Simulation summary

PBE run on MnSiB in Cmcm finished: magnetic moment = 0.00 μB per formula unit